HSE06 gives Al3GdC3 (P6_3/mmc) a calculated band gap in one spin channel of 0.83 eV.
HSE06 predicts that Ba8Cu8O19 (P1) has a calculated band gap in one spin channel of 1.71 eV.
HSE06 predicts that IrAlNiO6 (P-31c) has a calculated band gap in one spin channel of 0.73 eV.
HSE06 predicts that WPu3Na4N8 (C2/m) has a calculated band gap in one spin channel of 2.84 eV.
HSE06 predicts that Ni2MnS4 (Imma) has a calculated band gap in one spin channel of 1.68 eV.
HSE06 gives TiFe2Ba3O9 (P-3m1) a calculated band gap in one spin channel of 2.25 eV.
HSE06 predicts that Nb2ScO6 (P2_1/c) has a calculated band gap in one spin channel of 4.38 eV.